{"formula": "LiSmS2", "sg": "R-3m, rhombohedral", "case": "interstitial H atom", "xc": "r²SCAN, against HSE06's band edges", "remark": "4f levels left out", "distance of the deepest charge transition level from the closer band edge [eV]": 0.65, "donor level of interstitial hydrogen below the conduction-band minimum [eV]": 0.65, "energy of the defect's acceptor level (E_VBM = 0) [eV]": 1.97}